Computed values

r²SCAN gives a (10-11) slab of Li3In2 in R-3m, No. 166 (terminated by Li over In, Li and In) a work function of 3.3 eV.
r2SCAN+U gives CoCr2TiO6 in R3 a hole mass (in the ab plane) of 15 m_e and a hole mass (along c) of 9.5 m_e.
r²SCAN gives SrPd6In6 in Immm, No. 71 a unscreened plasma energy of free electrons of 4.25 eV, a least unscreened plasma energy over polarisations of 3.24 eV, a lowest plasmon of 11.87 eV, a plasmonic quality −ε1/ε2 at 633 nm of 0.40, a sunlight absorbed by an opaque piece of 34 % and a daylight through a 10 nm film of 28 %.
PBEsol predicts that CaRuZn in Imma, No. 74 has a bulk modulus of 103 GPa.
SevenNet-l3i5 (machine-learned potential) predicts that rhombohedral BaTiO3 has a shear modulus (Hill average) of 36.63 GPa, a Young's modulus (Hill average) of 97.31 GPa, an elastic constant C11 of 214.1 GPa, an elastic constant C12 of 63.48 GPa, an elastic constant C13 of 27.24 GPa and an elastic constant C33 of 192.5 GPa. Experimentally, BaTiO3 (P4mm) has a Young's modulus of 110 GPa (298 K, poled ceramic). Experimentally, BaTiO3 (tetragonal, P4mm) has a shear modulus of 67 GPa (polycrystal, 293 K, isotropic average from single-crystal data).
r²SCAN predicts that AgScSe2 in P3m1, No. 156 (lattice parameters set to AgAlSe2 values) has a hole mass (harmonic mean over directions) of 0.309 m_e.
PBEsol predicts that Cs2Zn2SnTe4 in C2/m has a lowest optical phonon at the zone centre (negative if imaginary) of 39.26 cm⁻¹.
HSE06 gives ZrNiAuSi2 in I-4m2, No. 119 a density of states within about 0.4 eV of the Fermi level of 0.267 states/eV per atom.